{"compound": "tetragonal Ac2H5", "space_group": "I41/amd, tetragonal", "method": "r2SCAN meta-GGA", "volume of the conventional unit cell [Å³]": 403.5, "number of atoms in the cell": 28}
{"compound": "rhombohedral HfTe8", "space_group": "R-3, rhombohedral", "method": "r2SCAN+rVV10", "unit cell volume (hexagonal axes) [Å³]": 903.2, "number of atoms in the cell": 27}
{"compound": "GdFeC2", "space_group": "Amm2", "method": "r2SCAN+rVV10", "unit cell volume [Å³]": 100.4, "number of formula units Z": 2}
{"compound": "trigonal Pb3SeTe2", "space_group": "P-3m1, trigonal", "method": "r2SCAN meta-GGA", "unit cell volume (6 atoms) [Å³]": 197.8}
{"compound": "scheelite-type KTcO4", "method": "r2SCAN+rVV10", "volume of the conventional unit cell (24 atoms) [Å³]": 389.5}
{"compound": "AlGaP2", "space_group": "P-4m2", "method": "r2SCAN meta-GGA", "conventional cell volume (4 atoms) [Å³]": 82.32, "volume per atom [Å³]": 20.58}
{"compound": "rhombohedral BaSrTe2", "space_group": "R3m, rhombohedral", "method": "DFT (PBEsol)", "unit cell volume (hexagonal axes) [Å³]": 468.0, "number of formula units Z": 3}
{"compound": "Mg3Sc4Al", "space_group": "P4/mmm", "method": "MACE-MPA-0 (machine-learned potential)", "cell volume [Å³]": 177.4, "number of formula units Z": 1, "volume per atom [Å³]": 22.17}
{"compound": "C16H14F3N5O", "space_group": "P21", "method": "r2SCAN+rVV10", "unit cell volume (78 atoms) [Å³]": 741.8, "volume per atom [Å³]": 9.510}
{"compound": "delafossite CuFeO2", "space_group": "R-3m", "method": "r2SCAN+rVV10", "unit cell volume (hexagonal axes) [Å³]": 134.4, "number of atoms in the cell": 12}
{"compound": "rhombohedral Ti2ZrMoC4", "space_group": "R3m, rhombohedral", "method": "DFT (PBEsol)", "conventional cell volume (hexagonal axes, Z = 3) [Å³]": 254.7}
{"compound": "monoclinic SnCl4", "space_group": "P2/c, monoclinic", "method": "PBE+D3(BJ)", "volume of the conventional unit cell [Å³]": 269.6, "number of atoms in the cell": 10}
{"compound": "hexagonal CuBe3AlO5", "space_group": "P63mc, hexagonal", "method": "DFT (PBEsol)", "unit cell volume (20 atoms) [Å³]": 160.0}
{"compound": "orthorhombic SrZn2As2", "space_group": "Pnma, orthorhombic", "method": "r2SCAN meta-GGA", "volume of the conventional unit cell [Å³]": 439.2, "number of atoms in the cell": 20}
{"compound": "rhombohedral CdHgSSe", "space_group": "R3m, rhombohedral", "method": "Stillinger-Weber (force field)", "unit cell volume (hexagonal axes) [Å³]": 316.4, "number of formula units Z": 3}
{"compound": "rhombohedral LuInO3", "space_group": "R3c, rhombohedral", "method": "DFT (PBEsol)", "cell volume V (hexagonal axes, 30 atoms) [Å³]": 394.4}
{"compound": "orthorhombic K2TlCl3", "space_group": "Cmmm, orthorhombic", "method": "r2SCAN+rVV10", "unit cell volume (24 atoms) [Å³]": 635.8, "volume per atom [Å³]": 26.49}
{"compound": "triclinic Rb4NiCo2O6", "space_group": "P-1, triclinic", "method": "PBE+U", "volume of the unit cell (13 atoms) [Å³]": 249.1}
{"compound": "trigonal MgSc2GeO6", "space_group": "P-3m1, trigonal", "method": "LDA+SOC", "unit cell volume [Å³]": 112.7, "number of atoms in the cell": 10}
{"compound": "pyrochlore Y2Hf2O7", "method": "r2SCAN+rVV10", "unit cell volume (88 atoms) [Å³]": 1134}
{"compound": "tetragonal BaPdSi2", "space_group": "P4/nmm, tetragonal", "method": "r2SCAN meta-GGA", "unit-cell volume [Å³]": 193.3, "number of formula units Z": 2}
{"compound": "β-Sn3N4", "space_group": "P63/m, hexagonal", "method": "PET-OMAD-S (machine-learned potential)", "conventional cell volume [Å³]": 232.3, "number of formula units Z": 2}
{"compound": "trigonal Ti2SiCrC4", "space_group": "P3m1, trigonal", "method": "DFT (PBEsol)", "cell volume (8 atoms) [Å³]": 92.90}
{"compound": "4H-SiC", "space_group": "P63mc", "method": "MEAM (force field)", "volume of the conventional unit cell [Å³]": 82.81, "number of atoms in the cell": 8}